YMgRh2 [Fm-3m]
functional: DFT (r2SCAN)
avg. Im ε_inter for λ from 800 to 2500 nm: 35

HfAl2Ge [I4/mmm]
functional: DFT (r2SCAN)
avg. Im ε_inter for λ from 800 to 2500 nm: 24

Lu3Ge4 [Cmcm]
functional: DFT (r2SCAN)
avg. Im ε_inter for λ from 800 to 2500 nm: 26

Sr4AuSb2 [R-3m]
functional: r2SCAN+rVV10
avg. Im ε_inter for λ from 800 to 2500 nm: 6.9